compound; space group; experimental value; method; remark; result
Sr2ZnBiSb; No. 36; -; r2SCAN+rVV10; -; "energy above hull 24 meV/atom; cohesive energy 3.10 eV/atom; density 5.82 g/cm³; formation energy with spin-orbit coupling -0.906 eV/atom"
Ba2YRuO6; No. 225; -; r²SCAN; -; "energy above hull 0.0 meV/atom; cohesive energy 5.91 eV/atom; density 6.39 g/cm³"
V4Si4O13; No. 2; -; r2SCAN+U; -; "energy above hull 78 meV/atom; density 3.68 g/cm³"
Ca2MgS3; P-3m1; -; r²SCAN; -; "energy above hull 26 meV/atom; cohesive energy 4.63 eV/atom; density 2.62 g/cm³"
Na2CdSnS4; No. 82; -; r2SCAN+rVV10; -; "energy above hull 49 meV/atom; cohesive energy 3.36 eV/atom; density 3.25 g/cm³; formation energy with spin-orbit coupling -0.936 eV/atom"
ordered Sr1.25Ca0.75Si; No. 6; -; r²SCAN; -; "energy above hull 4 meV/atom; cohesive energy 3.35 eV/atom; density 2.99 g/cm³"
Ca2Nb2O7; No. 36; Ca2Nb2O7 (P21): density = 4.39 g/cm³; r²SCAN; -; "energy above hull 22 meV/atom; cohesive energy 6.53 eV/atom; density 4.39 g/cm³"
Na2PuBr5; Cmcm; -; r2SCAN+rVV10; -; "energy above hull 77 meV/atom; cohesive energy 3.46 eV/atom; density 4.08 g/cm³; formation energy with spin-orbit coupling -1.772 eV/atom"
MgSb4Se7; No. 164; -; r2SCAN+rVV10; -; "energy above hull 24 meV/atom; cohesive energy 3.12 eV/atom; density 5.63 g/cm³; formation energy with spin-orbit coupling -0.454 eV/atom"
Ba4CuInS6; No. 14; -; r2SCAN+rVV10; -; "energy above hull 0.0 meV/atom; cohesive energy 4.72 eV/atom; density 4.65 g/cm³"
CH2CoO3; No. 148; -; r2SCAN+U+rVV10; -; "energy above hull 87 meV/atom; density 2.70 g/cm³"
Fr2LiNbS4; P-1; -; r2SCAN+rVV10; -; "energy above hull 0.0 meV/atom; density 4.44 g/cm³; formation energy with spin-orbit coupling -1.444 eV/atom"
Cs2Na2ThSe4; No. 12; -; r2SCAN+rVV10; -; "energy above hull 27 meV/atom; cohesive energy 3.95 eV/atom; density 4.86 g/cm³; formation energy with spin-orbit coupling -1.623 eV/atom"
CaSn2F6; No. 15; -; r²SCAN; -; "energy above hull 47 meV/atom; cohesive energy 4.52 eV/atom; density 4.57 g/cm³; formation energy with spin-orbit coupling -2.972 eV/atom"
CeNi(BO3)2; No. 148; -; r2SCAN+U; -; "energy above hull 28 meV/atom; density 4.95 g/cm³"
ordered Cs1.5K0.5PoO3; No. 164; -; r2SCAN+rVV10; -; "energy above hull 22 meV/atom; cohesive energy 3.57 eV/atom; density 5.32 g/cm³; formation energy with spin-orbit coupling -1.388 eV/atom"
Cs2WO4; No. 12; -; r²SCAN; -; "energy above hull 0.0 meV/atom; cohesive energy 5.33 eV/atom; density 5.21 g/cm³; formation energy with spin-orbit coupling -2.369 eV/atom"
ZnO; No. 160; ZnO (P63mc): cohesive energy = 728.18 kJ/mol (standard enthalpy of atomisation at 298 K), density = 5.61 g/cm³ (theoretical density); r²SCAN; -; "energy above hull 0.0 meV/atom; cohesive energy 3.79 eV/atom; density 5.72 g/cm³"
Cu2Mg3(PO4)3; No. 15; -; r²SCAN; -; "energy above hull 0.0 meV/atom; cohesive energy 5.27 eV/atom; density 3.71 g/cm³"
CmHO; F-43m; -; r²SCAN; -; "energy above hull 0.0 meV/atom; cohesive energy 5.25 eV/atom; density 10.73 g/cm³; net moment 0.00 μB per formula unit; formation energy with spin-orbit coupling -2.246 eV/atom"
Hg(BF4)Cl; C2/m; -; r2SCAN+rVV10; -; "energy above hull 7 meV/atom; cohesive energy 3.99 eV/atom; density 4.77 g/cm³; formation energy with spin-orbit coupling -2.283 eV/atom"
Tl5IF8; No. 82; -; r²SCAN; -; "energy above hull 79 meV/atom; cohesive energy 3.11 eV/atom; density 7.22 g/cm³; formation energy with spin-orbit coupling -1.715 eV/atom"
C6H6O4; P21/m; -; r2SCAN+rVV10; -; "energy above hull 415 meV/atom; cohesive energy 4.79 eV/atom; density 1.66 g/cm³"
Pb3Ho2Sn3S12; No. 26; Pb3Ho2Sn3S12 (orthorhombic): density = 6.222 g/cm³ (calculated from X-ray cell); r²SCAN; 4f levels left out; "energy above hull 8 meV/atom; density 6.10 g/cm³; formation energy with spin-orbit coupling -0.987 eV/atom"
K2BaBe2F8; No. 166; -; r²SCAN; -; "energy above hull 0.0 meV/atom; cohesive energy 5.02 eV/atom; density 3.58 g/cm³"
Nd2US5; No. 62; -; r²SCAN; 4f levels left out; "energy above hull 0.0 meV/atom; density 6.23 g/cm³; net moment without 4f moments 2 μB per formula unit"
AlTiO3; P1; -; r2SCAN+U; -; "energy above hull 33 meV/atom; density 4.23 g/cm³"
BaPbO3; No. 74; BaPbO3 (perovskite, Pm-3m): density = 8.3 g/cm³; r²SCAN; -; "energy above hull 0.0 meV/atom; cohesive energy 4.59 eV/atom; density 8.26 g/cm³; formation energy with spin-orbit coupling -1.864 eV/atom"
Na2PbHf3O8; No. 160; -; r²SCAN; -; "energy above hull 85 meV/atom; cohesive energy 6.28 eV/atom; density 7.30 g/cm³; formation energy with spin-orbit coupling -2.921 eV/atom"
BaV(PO4)2; No. 12; -; r2SCAN+U; -; "energy above hull 0.0 meV/atom; density 3.86 g/cm³"
Rb2PbCoF6; No. 12; -; r2SCAN+U; -; "energy above hull 25 meV/atom; density 5.26 g/cm³; formation energy with spin-orbit coupling -2.640 eV/atom"
(VO)2P2O7; No. 60; -; r2SCAN+U; -; "energy above hull 7 meV/atom; density 3.43 g/cm³"